Computed values

K2UOs3O12 [C2] | r2SCAN | energy above the convex hull 23 meV per atom | cohesive energy per atom 5.44 eV atom⁻¹ | electronic density of states at the Fermi level N(E<sub>F</sub>) 0.35 per eV per atom | unrenormalized Sommerfeld coefficient γ<sub>0</sub> 14.9 mJ/(mol K²) | crystal density 6.46 g/cm^3 | ΔE<sub>f</sub> with SOC -1.818 eV atom⁻¹
Mg<sub>6</sub>Ir<sub>11</sub>B<sub>5</sub> [No. 25] | r2SCAN | energy above the convex hull 3 meV per atom | cohesive energy per atom 5.93 eV atom⁻¹ | electronic density of states at the Fermi level N(E<sub>F</sub>) 0.25 per eV per atom | unrenormalized Sommerfeld coefficient γ<sub>0</sub> 12.8 mJ/(mol K²) | crystal density 13.47 g/cm^3 | ΔE<sub>f</sub> with SOC -0.478 eV atom⁻¹
AsP [No. 156] | r2SCAN+rVV10 | energy above the convex hull 66 meV per atom | cohesive energy per atom 3.24 eV atom⁻¹ | electronic density of states at the Fermi level N(E<sub>F</sub>) 0.07 per eV per atom | unrenormalized Sommerfeld coefficient γ<sub>0</sub> 0.34 mJ/(mol K²) | crystal density 3.75 g/cm^3
Fe5S6 [P-31c] | PBEsol+DMFT | electronic specific heat coefficient 33.40 mJ/(mol K²)
Tl<sub>2</sub>Cu<sub>3</sub>(AsF<sub>6</sub>)F<sub>6</sub> [No. 166] | r2SCAN+rVV10 | energy above the convex hull 69 meV per atom | cohesive energy per atom 3.70 eV atom⁻¹ | electronic density of states at the Fermi level N(E<sub>F</sub>) 0.39 per eV per atom | unrenormalized Sommerfeld coefficient γ<sub>0</sub> 16.4 mJ/(mol K²) | crystal density 5.37 g/cm^3 | ΔE<sub>f</sub> with SOC -1.962 eV atom⁻¹
Sr<sub>5</sub>GaGe<sub>2</sub> [No. 140] | r2SCAN | energy above the convex hull 56 meV per atom | cohesive energy per atom 3.00 eV atom⁻¹ | electronic density of states at the Fermi level N(E<sub>F</sub>) 0.35 per eV per atom | unrenormalized Sommerfeld coefficient γ<sub>0</sub> 6.64 mJ/(mol K²) | crystal density 3.98 g/cm^3
Rb3AgU2Se6 [C2/m] | r2SCAN+rVV10 | energy above the convex hull 45 meV per atom | cohesive energy per atom 4.21 eV atom⁻¹ | electronic density of states at the Fermi level N(E<sub>F</sub>) 0.18 per eV per atom | unrenormalized Sommerfeld coefficient γ<sub>0</sub> 5.0 mJ/(mol K²) | crystal density 6.01 g/cm^3 | ΔE<sub>f</sub> with SOC -1.385 eV atom⁻¹
Sc6Fe3Zn3B2C [C2/m] | PBEsol+DMFT | electronic specific heat coefficient 33.55 mJ/(mol K²)
NiPd3Cu6 [P21/m] | r2SCAN | energy above the convex hull 39 meV per atom | cohesive energy per atom 4.09 eV atom⁻¹ | electronic density of states at the Fermi level N(E<sub>F</sub>) 0.30 per eV per atom | unrenormalized Sommerfeld coefficient γ<sub>0</sub> 7.1 mJ/(mol K²) | crystal density 10.14 g/cm^3
CaPdP [No. 109] | r2SCAN | energy above the convex hull 5 meV per atom | cohesive energy per atom 4.32 eV atom⁻¹ | electronic density of states at the Fermi level N(E<sub>F</sub>) 0.33 per eV per atom | unrenormalized Sommerfeld coefficient γ<sub>0</sub> 2.34 mJ/(mol K²) | crystal density 4.99 g/cm^3
HfTiMn [No. 74] | r2SCAN | energy above the convex hull 33 meV per atom | cohesive energy per atom 4.83 eV atom⁻¹ | electronic density of states at the Fermi level N(E<sub>F</sub>) 1.00 per eV per atom | unrenormalized Sommerfeld coefficient γ<sub>0</sub> 7.05 mJ/(mol K²) | crystal density 8.84 g/cm^3 | ΔE<sub>f</sub> with SOC -0.074 eV atom⁻¹
YCoAl2 [Cmcm], +0.5% uniaxial strain along [100] | PBEsol+DMFT | electronic specific heat coefficient 9.356 mJ/(mol K²)
Ba2Pd4Zn3Sn [P-4m2] | r2SCAN | energy above the convex hull 108 meV per atom | cohesive energy per atom 3.39 eV atom⁻¹ | electronic density of states at the Fermi level N(E<sub>F</sub>) 0.50 per eV per atom | unrenormalized Sommerfeld coefficient γ<sub>0</sub> 11.9 mJ/(mol K²) | crystal density 7.72 g/cm^3 | ΔE<sub>f</sub> with SOC -0.571 eV atom⁻¹
Ag3Zr3S8 [R-3m] | r2SCAN | energy above the convex hull 34 meV per atom | cohesive energy per atom 4.69 eV atom⁻¹ | electronic density of states at the Fermi level N(E<sub>F</sub>) 0.37 per eV per atom | unrenormalized Sommerfeld coefficient γ<sub>0</sub> 12.0 mJ/(mol K²) | crystal density 4.54 g/cm^3
marcasite-type NiSe2 [Pnnm], (100) surface, 4.8 Å film | PBEsol+DMFT | electronic specific heat coefficient 16.434 mJ/(mol K²)
Sr4MnPdO8 [Cmmm] | r2SCAN+U | energy above the convex hull 22 meV per atom | electronic density of states at the Fermi level N(E<sub>F</sub>) 0.12 per eV per atom | unrenormalized Sommerfeld coefficient γ<sub>0</sub> 3.9 mJ/(mol K²) | crystal density 5.69 g/cm^3